First-principles data

crystal & symmetry & system & method & remark & result & observed \\
\hline
Zn₂MgS₃ & #36 & - & r²SCAN & - & Frohlich coupling (hole) 1.5; Frohlich coupling (electron) 0.68 & - \\
TiFe6Ge4Si2 & P6/mmm & - & PET-OMat-S (machine-learned potential) & - & bulk modulus 145 GPa & - \\
Zn₂Ti Laves phase & - & - & r²SCAN & - & formation energy -0.29 eV per atom & - \\
C₁₈H₁₆ & #15 & - & r2SCAN+rVV10 & - & electron mass (along b) 1.8 m_e; electron mass (at 2° from the normal to the ab plane) 2.6 m_e; electron mass (at 2° from a) 5.0 m_e & - \\
FeSi-type CoSi & - & - & derived from r2SCAN, and from the RPA on the lowest face (on RPBE's orbitals, with r2SCAN's relaxation) & - & ratio of shear modulus times atomic spacing to surface energy by the RPA 13.5 & - \\
MoTiN₂ & #123 & - & r²SCAN & - & formation energy -1.05 eV per atom & - \\
La4Sb3As & Cmmm & - & r2SCAN+rVV10 & - & field gradient Vzz (As) -0.43 ×10²¹ V/m²; field gradient's asymmetry (As) 0.27; quadrupole coupling size (As) 3.25 MHz; highest NQR line (As) 1.64 MHz & - \\
AlCu₂Sc₈ & #12 & - & r²SCAN & - & states at the Fermi level per eV per atom of its element (Sc 3d) 0.83; states at the Fermi level per eV per atom of its element (Cu 3d) 0.089; states at the Fermi level per eV per atom of its element (Al 3p) 0.27 & - \\
W & #223 & uniaxial strain ε = +1% along [110] & BEEF-vdW & - & density of states within about 0.2 eV of the Fermi level 0.317 states/eV per atom; energy relative to the unstrained cell 1.547 meV/atom; uniaxial stress, positive in tension 3.046 GPa & - \\
InAgGeTe₄ & #82 & Ge vacancy & r2SCAN+rVV10 with HSE06 band edges & further charges may be stable & transition level above valence band (+2/0) 0.42 eV; transition level below conduction band (+2/0) 0.92 eV; transition level above valence band (0/-1) 0.74 eV; transition level below conduction band (0/-1) 0.60 eV; transition level above valence band (-1/-2) 0.81 eV; transition level below conduction band (-1/-2) 0.54 eV & - \\
MnPtTe & R3m & - & DFT-LDA & - & magnetic moment 0.00 μB per atom & - \\
V₂O₂F₃ & #2 & - & r2SCAN+U & - & mean on site force constant (V) 361 N/m; mean on site force constant (O) 216 N/m; mean on site force constant (F) 125 N/m & - \\
CuSmSb₂ & #129 & - & HISS & - & calculated band gap 0.00 eV & - \\
VZn6 & Fm-3m & - & r2SCAN with spin–orbit coupling & - & orbital moments (spins along a, V) -0.027 μB & - \\
Pd₂Ta₂GeSi & #26 & - & r²SCAN & - & density of states within about 0.4 eV of the Fermi level 0.492 states/eV per atom & - \\
C₁₂H₁₂O₆P₂Pb & #15 & - & r2SCAN+rVV10 & - & field gradient Vzz (Pb) -7.09 ×10²¹ V/m²; field gradient's asymmetry (Pb) 0.51; field gradient Vzz (P) 3.53 ×10²¹ V/m²; field gradient's asymmetry (P) 0.42 & - \\
Bi₃SbS₃ & #11 & - & revM06 & - & calculated band gap 2.36 eV & - \\
rutile MgF₂ & - & temp. 300 K & r²SCAN & - & lattice thermal conductivity 22 W/(m K); isotopically pure lattice thermal conductivity 23 W/(m K); lattice thermal conductivity in 100 nm grains 17 W/(m K); lattice thermal diffusivity 7.2 mm²/s; isochoric heat capacity 3.08 MJ/(m³ K); heat capacity weighted anharmonic linewidth percent of frequency 1.2 & thermal conductivity = 14.6 W/(m K) (polycrystal, Irtran 1) \\
C₄H₂N₄S₄ & #15 & at p = 1.5 GPa & r2SCAN+D3(BJ) & doubtful & hole mass (harmonic mean over directions) 2.665 m_e & - \\
Tc₂TaTi & #225 & - & r²SCAN & - & volume 15.4 Å³ per atom & - \\
In₄TiMg₂ & #139 & - & r²SCAN & - & calculated band gap 0.00 eV & - \\
monoclinic HfO₂ & - & Caᵢ migration, doubly positive & RPA+ on r2SCAN's orbitals & this method missed its lab check & migration barrier (within the (-1 0 2) plane) 2.42 eV & - \\
HP3-SiS₂ & - & native S interstitial & r2SCAN with HSE06 band edges & - & unpaired electrons (charge +2) 0.00; unpaired electrons (charge +1) 1; unpaired electrons (charge 0) 0.00; unpaired electrons (charge -2) 0.00 & - \\
Mo₃La₂O₁₂(110) & #15 & O-terminated, with a half-occupied layer of O, MoO, a half-occupied layer of O and O beneath & r²SCAN & - & filled surface states above valence top 0.16 eV; tensile surface stress averaged over directions 0.5 N/m & - \\
MoScSr₂O₆ & #14 & - & r2SCAN+U and HSE06 & - & strongest infrared line 568 cm-1; strongest infrared line's intensity 1486 km/mol; total infrared intensity 14041 km/mol; highest polar longitudinal frequency 770 cm-1 & - \\
Ag₂SiTe₃ & #9 & - & r2SCAN+rVV10 shifted to the HSE06 gap & - & refractive index at 589 nm (at 12° from c) 3.36; refractive index at 589 nm (along b) 3.36; refractive index at 589 nm (at 28° from a) 3.62 & - \\
Al₃PtIrNiZr₃ & #174 & - & r²SCAN & - & interband ε2 (3 eV) 15; interband ε2 (5 eV) 11 & - \\
InPt₂Y₂ & #71 & - & r2SCAN+rVV10 & - & calculated band gap 0.00 eV & - \\
GaSiO3 & P-31m & - & BLYP & - & calculated smallest direct gap 3.107 eV & - \\
Ba3H2As4O14 & C2/c & - & HSE & - & calculated least direct gap 5.65 eV; calculated band gap with spin-orbit coupling 5.65 eV & - \\
CeSrAsP & #160 & - & r2SCAN+rVV10 & - & electron mass (in the ab plane) 35 m_e; electron mass (along c) 27 m_e & - \\
Pt₃MnSb₈ & #148 & - & r²SCAN & - & states at Fermi level with spin-orbit coupling 0.16 per eV per atom & - \\